Simulation summary

At the HSE06 hybrid DFT level, SnHf3O8 (P-1) shows a magnetic moment of 0.00 μB per formula unit. According to r2SCAN meta-GGA, YMnCo4 (P63mc) has a magnetic moment of 10.31 μB per formula unit.